formula, symmetry, method, energy above the convex hull [meV per atom], E_coh [eV/atom], Fermi-level density of states [per eV per atom], unrenormalised electronic heat capacity coefficient [mJ/(mol K²)], ρ [g/cc]
KZnIn₆, "P4/mmm, #123", r2SCAN meta-GGA, 3, 2.25, 0.23, 4.32, 5.93